Simulation summary

Calculations on ZnCdAl2As2O2 (#4) with DFT-r2SCAN yield a volume of the conventional unit cell of 280.6 Å³ and a number of formula units Z of 2.

With DFT-HSE06, we obtain for Ba2SiO4 (P21/m) a volume of the conventional unit cell (Z = 2) of 253.8 Å³.

With DFT-PBEsol, we obtain for rocksalt scandium monoarsenide (#225) a volume of the conventional unit cell (8 atoms) of 158.9 Å³ and a volume per atom of 19.86 Å³.

With DFT-HSE06, we obtain for stannic oxide (#1) a volume of the conventional unit cell of 333.6 Å³, a number of formula units Z of 4 and a volume per atom of 27.80 Å³.

Calculations on TiWV2C4 (#12) with r²SCAN+D3(BJ) yield a volume of the conventional unit cell of 151.2 Å³ and a number of formula units Z of 2.

With r²SCAN+rVV10, we obtain for TlGe3SbTe5 (#8) a volume of the conventional unit cell of 593.4 Å³, a number of formula units Z of 2 and a volume per atom of 29.67 Å³.

With HSE12, we obtain for ZrPd2Sb (P63/mmc) a volume of the conventional unit cell (Z = 2) of 147.4 Å³.

With DFT-r2SCAN, we obtain for InAlNSb (#156) a volume of the conventional unit cell of 86.29 Å³ and a number of formula units Z of 1.

With DFT-r2SCAN, we obtain for PbSi7 (#35) a volume of the conventional unit cell (16 atoms) of 373.9 Å³.

Calculations on Ni3GeH (#221) with DFT-r2SCAN yield a volume of the conventional unit cell (5 atoms) of 46.45 Å³.

With PET-OMAD-S (machine-learned potential), we obtain for YAlSi (#189) a volume of the conventional unit cell of 171.3 Å³ and a number of formula units Z of 3.

Calculations on La2AuCu (P4/mmm) with PET-OMat-S (machine-learned potential) yield a volume of the conventional unit cell of 103.5 Å³ and a number of formula units Z of 1.